DFT results

formula  functional  remark  Allen-Feldman thermal conductivity at 300 K [W/(m K)]  thermal diffusivity at 300 K [mm²/s]
a-Si62N7O7H24 (2.115 g/cc)  r2SCAN+rVV10  a learned potential made the glass; the alloy has partly unmixed; this method failed its lab check; its conductivities tend to be low  0.555  0.323
a-Si38C38H24 (at.%, 1.773 g/cc)  r2SCAN+rVV10  a learned potential made the glass; this method failed its lab check; its conductivities tend to be low  0.623  0.421
amorphous 79.5ZnO·20.5Ga2O3  r2SCAN+rVV10  a learned potential made the glass; this method failed its lab check; its conductivities tend to be low  0.762  0.289
a-Si36As28Se36  r2SCAN+rVV10  a learned potential made the glass; this method failed its lab check; its conductivities tend to be low  0.185  0.138